First-principles data

GaAlBi2 [I-42d] | Meep, on r²SCAN | wire-grid polarizer extinction ratio at 193 nm: 8.9 dB | transmittance of the wire-grid polariser at a wavelength of 193 nm: 27 %
YGeH [Cmcm] | Meep, on r²SCAN | wire-grid polarizer extinction ratio at 193 nm: 17.0 dB | transmittance of the wire-grid polariser at a wavelength of 193 nm: 30 %
zinc-blende MnSe [F-43m] | Meep, on r²SCAN+rVV10 with the gap of HSE06 | wire-grid polarizer extinction ratio at 193 nm: 31.4 dB | transmittance of the wire-grid polariser at a wavelength of 193 nm: 30 %
orthorhombic NaNbSiO<sub>5</sub> [Pnma, #62] | Meep, on r²SCAN with the gap of HSE06 | wire-grid polarizer extinction ratio at 193 nm: 40.5 dB | transmittance of the wire-grid polariser at a wavelength of 193 nm: 27 %